DFT results

We ran PET-OMAD-S (machine-learned potential) on Ir9NbTi2 (space group P-3m1, no. 164) and found that its conventional cell volume is 170.9 Å³ and its number of formula units Z is 1.
When PtV7 (space group I4/mmm, no. 139) is calculated with DFT (r2SCAN), the conventional cell volume is 213.3 Å³ and the number of formula units Z is 2.
When WNb5C3N3 (space group P3m1, no. 156) is calculated with DFT (PBEsol), the conventional cell volume (Z = 1) is 129.6 Å³.
When Li6O4 (space group C2, no. 5) is calculated with DFT (r2SCAN), the conventional cell volume (Z = 4) is 332.4 Å³.
When Cu2UAs2 (space group P-3m1, no. 164) is calculated with DFT (r2SCAN), the conventional cell volume (5 atoms) is 93.80 Å³ and the volume per atom is 18.76 Å³.
We ran PET-OMat-S (machine-learned potential) on PdPtRhTi (space group P-1, no. 2) and found that its conventional cell volume (4 atoms) is 59.38 Å³.
When Nb2SrBa3O9 (space group P-3m1, no. 164) is calculated with PET-MAD-S 1.6 (machine-learned potential), the conventional cell volume is 234.9 Å³ and the number of atoms in the cell is 15.
We ran r2SCAN+rVV10 on KCaF3 (space group R3c) and found that its conventional cell volume (hexagonal axes, Z = 6) is 493.2 Å³ and its volume per atom is 16.44 Å³.